{"compound": "VWCS", "space_group": "R3m", "method": "PET-MAD-S 1.6 (machine-learned potential)", "lowest optical phonon at the zone centre (negative if imaginary) [cm⁻¹]": 174.7}
{"compound": "B4 ZnO", "system": "[0001] axis strained by +2.25%, remaining dimensions unchanged", "method": "Tersoff (force field)", "lowest optical phonon at the zone centre (negative if imaginary) [cm⁻¹]": 64.06}